Compound	Space group	Theory	Remark	Result
rhombohedral ordered Cd0.8Zn0.2Se	R3m, #160	HSE06 + spin-orbit coupling	-	thermoelectric power of the undoped crystal at 900 K with density-of-states scattering -812 μV K⁻¹
tetragonal AgCuHgGeS4	I-4, #82	r2SCAN + spin-orbit coupling	The undoped crystal's own electrons and holes change the coefficient by 10 μV/K or more up to 10¹⁸ per cm³ at 300 K, up to 10¹⁹ at 600 K and up to 10²⁰ at 900 K, and the second set's often at heavier doping and lower temperature too. Those values, of which some even have their sign reversed, hang on the gap, and on giving electrons and holes the same relaxation time. r2SCAN usually makes a gap too narrow. HSE06 gives these bands a gap of 1.03 eV	thermoelectric power of the undoped crystal at 300 K with density-of-states scattering -397 μV K⁻¹; thermoelectric power of the undoped crystal at 600 K with density-of-states scattering -181 μV K⁻¹; thermoelectric power of the undoped crystal at 900 K with density-of-states scattering -116 μV K⁻¹
orthorhombic Hg2ZnO3	Cmc2_1, #36	r2SCAN + spin-orbit coupling	The undoped crystal's own electrons and holes change the coefficient by 10 μV/K or more up to 10²⁰ per cm³ at 300 K, up to 10²⁰ at 600 K and up to 10²¹ at 900 K, and the second set's often at heavier doping and lower temperature too. Those values, of which some even have their sign reversed, hang on the gap, and on giving electrons and holes the same relaxation time. r2SCAN usually makes a gap too narrow. HSE06 gives these bands a gap of 0.08 eV	thermoelectric power of the undoped crystal at 300 K with density-of-states scattering -96 μV K⁻¹; thermoelectric power of the undoped crystal at 600 K with density-of-states scattering -139 μV K⁻¹; thermoelectric power of the undoped crystal at 900 K with density-of-states scattering -127 μV K⁻¹
hexagonal HfAuGa	P-6m2, #187	r2SCAN + spin-orbit coupling	The undoped crystal's own electrons and holes change the coefficient by 10 μV/K or more up to 10²¹ per cm³ at 300 K, up to 10²¹ at 600 K and up to 10²¹ at 900 K, and the second set's often at heavier doping and lower temperature too. Those values, of which some even have their sign reversed, hang on the overlap, and on giving electrons and holes the same relaxation time. HSE06 gives these bands no gap	thermoelectric power of the undoped crystal at 300 K with density-of-states scattering 70 μV K⁻¹; thermoelectric power of the undoped crystal at 600 K with density-of-states scattering 98 μV K⁻¹; thermoelectric power of the undoped crystal at 900 K with density-of-states scattering 86 μV K⁻¹
tetragonal Ba5BiSbO2	P4/mmm, #123	r2SCAN + spin-orbit coupling	The undoped crystal's own electrons and holes change the coefficient by 10 μV/K or more up to 10¹⁸ per cm³ at 600 K and up to 10¹⁹ at 900 K, and the second set's often at heavier doping and lower temperature too. Those values, of which some even have their sign reversed, hang on the gap, and on giving electrons and holes the same relaxation time. r2SCAN usually makes a gap too narrow. HSE06 gives these bands a gap of 0.52 eV	thermoelectric power of the undoped crystal at 600 K with density-of-states scattering -39 μV K⁻¹; thermoelectric power of the undoped crystal at 900 K with density-of-states scattering -78 μV K⁻¹
wurtzite Ge0.5Si0.5	-	HSE06 + spin-orbit coupling	-	thermoelectric power of the undoped crystal at 600 K with density-of-states scattering 617 μV K⁻¹; thermoelectric power of the undoped crystal at 900 K with density-of-states scattering 393 μV K⁻¹
cubic Ca6Si2NF	Fm-3m, #225	HSE06 + spin-orbit coupling	-	thermoelectric power of the undoped crystal at 300 K with density-of-states scattering -386 μV K⁻¹; thermoelectric power of the undoped crystal at 600 K with density-of-states scattering -178 μV K⁻¹; thermoelectric power of the undoped crystal at 900 K with density-of-states scattering -113 μV K⁻¹
FeB-type HfSi	Pnma	r2SCAN + spin-orbit coupling	The undoped crystal's own electrons and holes change the coefficient by 10 μV/K or more up to 10²¹ per cm³ at 300 K, up to 10²¹ at 600 K and up to 10²¹ at 900 K, and the second set's often at heavier doping and lower temperature too. Those values, of which some even have their sign reversed, hang on the overlap, and on giving electrons and holes the same relaxation time. HSE06 gives these bands no gap	thermoelectric power of the undoped crystal at 300 K with density-of-states scattering -18 μV K⁻¹; thermoelectric power of the undoped crystal at 600 K with density-of-states scattering -23 μV K⁻¹; thermoelectric power of the undoped crystal at 900 K with density-of-states scattering -26 μV K⁻¹